Computed values

1. ZrSc [#187]: r2SCAN ratio of the second-greatest to the greatest of the three principal plasma energies 1, share of sunlight that a flat surface absorbs 42 %, transmittance of daylight through a film 10 nm thick 21 %, plasmonic quality −ε1/ε2 at 633 nm 0.05, reflectance at 633 nm 61 %, contrast of the reflectance between polarisations at 633 nm 9 points
2. In7ZnBa2 [#115]: r2SCAN+rVV10 ratio of the second-greatest to the greatest of the three principal plasma energies 1, share of sunlight that a flat surface absorbs 39 %, transmittance of daylight through a film 10 nm thick 17 %, plasmonic quality −ε1/ε2 at 633 nm 0.03, reflectance at 633 nm 58 %, contrast of the reflectance between polarisations at 633 nm 0 points